Calculated properties

NpGa$_{2}$ (space group #227) was studied in PBEsol, where its unit cell volume (24 atoms) equals 435.9 Å³.

Ba2Ca3Gd2Te8 (space group P2) was studied in r2SCAN+rVV10, where its unit cell volume (15 atoms) equals 541.8 Å³ and its volume per atom equals 36.12 Å³.